Calculated properties

AgHf3K3S8 in R-3m was studied in HSE06 hybrid DFT, where its theoretical E_g^dir equals 1.07 eV, its theoretical band gap in the presence of spin-orbit coupling equals 0.98 eV and its theoretical direct gap E_g,dir with spin-orbit coupling included equals 1.07 eV.
Within r²SCAN+rVV10 with HSE06 band edges, a N substitutional on S in BiKS2 in R-3m (at the chemical potential limit most favorable to the defect) (remark: further charges may be stable) is found to have a formation energy at the VBM for charge state +3 of 1.31 eV, a formation energy at the VBM for charge state +2 of 2.08 eV, a formation energy at the VBM for charge state +1 of 3.34 eV and a formation energy at the VBM for charge state -1 of 4.27 eV.
CsY(SeO3)2 in Pa-3 was studied in r2SCAN meta-GGA, where its electronic contribution to the dielectric constant equals 3.20, its ε_ionic equals 6.00, its refr. index equals 1.79, its birefringence Δn equals 0.000, its below-gap reflectance equals 0.080 and its high-frequency polarizability α_∞ equals 17.5 Å³ per formula unit.
KNpO4Sr in I4mm was studied in HSE06 hybrid DFT, where its theoretical E_g^dir equals 3.25 eV.